First-principles data

formula & space group & theory & cell volume V (16 atoms) [Å³] & volume per atom [Å³] \\
\hline
Bi1 Sn1 & #64 & DFT (PBEsol) & 458.4 & 28.65 \\